formula  symmetry  system  theory  remark  result
RbBiS2  R-3m  electrons  r2SCAN + SOC  The undoped crystal's own electrons and holes change the coefficient by 10 μV/K or more up to 10¹⁸ per cm³ at 900 K, and the second set's often at heavier doping and lower temperature too. Those values hang on the gap, and on giving electrons and holes the same relaxation time. r2SCAN usually makes a gap too narrow. HSE06 gives these bands a gap of 1.49 eV  900 K Seebeck coefficient when doped to 1e+18 carriers per cubic centimeter -535 μV K⁻¹; 900 K Seebeck coefficient when doped to 1e+19 carriers per cubic centimeter -355 μV K⁻¹; 900 K Seebeck coefficient when doped to 1e+20 carriers per cubic centimeter -171 μV K⁻¹
ximengite (BiPO<sub>4</sub>)  -  conduction electrons  r2SCAN + SOC  -  900 K Seebeck coefficient when doped to 1e+18 carriers per cubic centimeter -753 μV K⁻¹; 900 K Seebeck coefficient when doped to 1e+19 carriers per cubic centimeter -554 μV K⁻¹; 900 K Seebeck coefficient when doped to 1e+20 carriers per cubic centimeter -356 μV K⁻¹; 900 K Seebeck coefficient when doped to 1e+21 carriers per cubic centimeter -162 μV K⁻¹
rhombohedral ZnGaPS  R3m  conduction electrons  HSE06 + SOC  -  900 K Seebeck coefficient when doped to 1e+18 carriers per cubic centimeter -644 μV K⁻¹; 900 K Seebeck coefficient when doped to 1e+19 carriers per cubic centimeter -446 μV K⁻¹; 900 K Seebeck coefficient when doped to 1e+20 carriers per cubic centimeter -258 μV K⁻¹; 900 K Seebeck coefficient when doped to 1e+21 carriers per cubic centimeter -121 μV K⁻¹
KAlF4  P21/m  holes  r2SCAN + SOC  The holes are so heavy that they may hop rather than move in bands, which the calculation assumes  900 K Seebeck coefficient when doped to 1e+18 carriers per cubic centimeter 869 μV K⁻¹; 900 K Seebeck coefficient when doped to 1e+19 carriers per cubic centimeter 671 μV K⁻¹; 900 K Seebeck coefficient when doped to 1e+20 carriers per cubic centimeter 472 μV K⁻¹; 900 K Seebeck coefficient when doped to 1e+21 carriers per cubic centimeter 273 μV K⁻¹
monoclinic La<sub>2</sub>CrO<sub>6</sub>  C2/c  conduction electrons  r2SCAN + SOC  The electrons are so heavy that they may hop rather than move in bands, which the calculation assumes  900 K Seebeck coefficient when doped to 1e+18 carriers per cubic centimeter -900 μV K⁻¹; 900 K Seebeck coefficient when doped to 1e+19 carriers per cubic centimeter -702 μV K⁻¹; 900 K Seebeck coefficient when doped to 1e+20 carriers per cubic centimeter -503 μV K⁻¹; 900 K Seebeck coefficient when doped to 1e+21 carriers per cubic centimeter -304 μV K⁻¹
cubic Sr<sub>2</sub>AuAs  Fm-3m  conduction electrons  HSE06 + SOC  -  900 K Seebeck coefficient when doped to 1e+18 carriers per cubic centimeter -228 μV K⁻¹; 900 K Seebeck coefficient when doped to 1e+19 carriers per cubic centimeter -452 μV K⁻¹; 900 K Seebeck coefficient when doped to 1e+20 carriers per cubic centimeter -282 μV K⁻¹; 900 K Seebeck coefficient when doped to 1e+21 carriers per cubic centimeter -119 μV K⁻¹
hexagonal BaAgAs  P6<sub>3</sub>/mmc  free holes  r2SCAN + SOC  The undoped crystal's own electrons and holes change the coefficient by 10 μV/K or more up to 10¹⁸ per cm³ at 600 K and up to 10¹⁹ at 900 K, and the second set's often at heavier doping and lower temperature too. Those values hang on the gap, and on giving electrons and holes the same relaxation time. r2SCAN usually makes a gap too narrow. HSE06 gives these bands a gap of 0.65 eV  900 K Seebeck coefficient when doped to 1e+18 carriers per cubic centimeter 116 μV K⁻¹; 900 K Seebeck coefficient when doped to 1e+19 carriers per cubic centimeter 253 μV K⁻¹; 900 K Seebeck coefficient when doped to 1e+20 carriers per cubic centimeter 153 μV K⁻¹
Sc3TaO7  C2221  holes  HSE06 + SOC  -  900 K Seebeck coefficient when doped to 1e+18 carriers per cubic centimeter 783 μV K⁻¹; 900 K Seebeck coefficient when doped to 1e+19 carriers per cubic centimeter 585 μV K⁻¹; 900 K Seebeck coefficient when doped to 1e+20 carriers per cubic centimeter 387 μV K⁻¹; 900 K Seebeck coefficient when doped to 1e+21 carriers per cubic centimeter 192 μV K⁻¹
CdSnSbAs  Cc  holes  r2SCAN + SOC  The undoped crystal's own electrons and holes change the coefficient by 10 μV/K or more up to 10¹⁹ per cm³ at 300 K, up to 10¹⁹ at 600 K and up to 10²⁰ at 900 K, and the second set's often at heavier doping and lower temperature too. Those values, of which some even have their sign reversed, hang on the gap, and on giving electrons and holes the same relaxation time. r2SCAN usually makes a gap too narrow. HSE06 gives these bands a gap of 0.09 eV  900 K Seebeck coefficient when doped to 1e+18 carriers per cubic centimeter -49 μV K⁻¹; 900 K Seebeck coefficient when doped to 1e+19 carriers per cubic centimeter 46 μV K⁻¹; 900 K Seebeck coefficient when doped to 1e+20 carriers per cubic centimeter 197 μV K⁻¹; 900 K Seebeck coefficient when doped to 1e+21 carriers per cubic centimeter 93 μV K⁻¹
orthorhombic Ba<sub>2</sub>BiInS<sub>5</sub>  Cmc2<sub>1</sub>  conduction electrons  HSE06 + SOC  -  900 K Seebeck coefficient when doped to 1e+18 carriers per cubic centimeter -670 μV K⁻¹; 900 K Seebeck coefficient when doped to 1e+19 carriers per cubic centimeter -471 μV K⁻¹; 900 K Seebeck coefficient when doped to 1e+20 carriers per cubic centimeter -273 μV K⁻¹; 900 K Seebeck coefficient when doped to 1e+21 carriers per cubic centimeter -79 μV K⁻¹
rhombohedral Mg<sub>3</sub>MoO<sub>6</sub>  R3  conduction electrons  r2SCAN + SOC  -  900 K Seebeck coefficient when doped to 1e+18 carriers per cubic centimeter -846 μV K⁻¹; 900 K Seebeck coefficient when doped to 1e+19 carriers per cubic centimeter -647 μV K⁻¹; 900 K Seebeck coefficient when doped to 1e+20 carriers per cubic centimeter -449 μV K⁻¹; 900 K Seebeck coefficient when doped to 1e+21 carriers per cubic centimeter -251 μV K⁻¹
rhombohedral MgIn<sub>2</sub>Se<sub>4</sub>  R-3m  free holes  r2SCAN + SOC  The undoped crystal's own electrons and holes change the coefficient by 10 μV/K or more up to 10¹⁹ per cm³ at 900 K, and the second set's often at heavier doping and lower temperature too. Those values, of which some even have their sign reversed, hang on the gap, and on giving electrons and holes the same relaxation time. r2SCAN usually makes a gap too narrow. HSE06 gives these bands a gap of 1.17 eV  900 K Seebeck coefficient when doped to 1e+18 carriers per cubic centimeter -96 μV K⁻¹; 900 K Seebeck coefficient when doped to 1e+19 carriers per cubic centimeter 519 μV K⁻¹; 900 K Seebeck coefficient when doped to 1e+20 carriers per cubic centimeter 356 μV K⁻¹; 900 K Seebeck coefficient when doped to 1e+21 carriers per cubic centimeter 182 μV K⁻¹
rhombohedral ScIn(BO<sub>3</sub>)<sub>2</sub>  R-3  free holes  r2SCAN + SOC  -  900 K Seebeck coefficient when doped to 1e+18 carriers per cubic centimeter 819 μV K⁻¹; 900 K Seebeck coefficient when doped to 1e+19 carriers per cubic centimeter 620 μV K⁻¹; 900 K Seebeck coefficient when doped to 1e+20 carriers per cubic centimeter 422 μV K⁻¹; 900 K Seebeck coefficient when doped to 1e+21 carriers per cubic centimeter 228 μV K⁻¹
NASICON-type AgSn<sub>2</sub>(PO<sub>4</sub>)<sub>3</sub>  -  free holes  HSE06 + SOC  The holes are so heavy that they may hop rather than move in bands, which the calculation assumes  900 K Seebeck coefficient when doped to 1e+18 carriers per cubic centimeter 790 μV K⁻¹; 900 K Seebeck coefficient when doped to 1e+19 carriers per cubic centimeter 591 μV K⁻¹; 900 K Seebeck coefficient when doped to 1e+20 carriers per cubic centimeter 393 μV K⁻¹; 900 K Seebeck coefficient when doped to 1e+21 carriers per cubic centimeter 192 μV K⁻¹
Tl2TeBr6  P4/mnc  holes  HSE06 + SOC  -  900 K Seebeck coefficient when doped to 1e+18 carriers per cubic centimeter 782 μV K⁻¹; 900 K Seebeck coefficient when doped to 1e+19 carriers per cubic centimeter 583 μV K⁻¹; 900 K Seebeck coefficient when doped to 1e+20 carriers per cubic centimeter 384 μV K⁻¹; 900 K Seebeck coefficient when doped to 1e+21 carriers per cubic centimeter 179 μV K⁻¹
AlScSr₂S₅  Cmc2₁  positive charge carriers (holes)  r2SCAN + SOC  -  900 K Seebeck coefficient when doped to 1e+18 carriers per cubic centimeter 758 μV K⁻¹; 900 K Seebeck coefficient when doped to 1e+19 carriers per cubic centimeter 560 μV K⁻¹; 900 K Seebeck coefficient when doped to 1e+20 carriers per cubic centimeter 364 μV K⁻¹; 900 K Seebeck coefficient when doped to 1e+21 carriers per cubic centimeter 185 μV K⁻¹